r²SCAN predicts that OsSbTe (P2_1/c, no. 14) has a rms displacement along one axis at 298 K (Os) of 0.053 Å, a rms displacement along one axis at 298 K (Sb) of 0.061 Å and a rms displacement along one axis at 298 K (Te) of 0.059 Å.